First-principles data

We ran GFN1-xTB (tight binding) on cubic MgBe3Se4 (magnesium beryllium selenide) [P-43m, No. 215] ((001) biaxial strain, ε∥ = +3%, ε⊥ = 0) and found that its energy relative to the unstrained cell is 17.60 meV/atom and its mean in-plane stress, positive in tension is 4.720 GPa.
When a (10-11)-oriented surface of hexagonal ScCo6Ge6 (scandium cobalt germanide) [P6/mmm, No. 191] (3.8-Å-thick slab) is calculated with r2SCAN+rVV10 (remark: doubtful: it includes the strain energy of another functional's geometry), the surface energy is 1.80 J/m2.
When monoclinic CoAu2F8 (cobalt gold fluoride) [P21/c, No. 14] is calculated with HSE, the calculated least direct gap is 2.89 eV and the calculated band gap with spin-orbit coupling is 2.94 eV.
We ran optB88-vdW on a substitutional Se impurity at the Bi site in monoclinic IrAgBi2O8 (iridium silver bismuth oxide) [P2/m, No. 10] (1 out of 4) and found that its density of states within about 0.4 eV of the Fermi level is 0.485 states/eV per atom.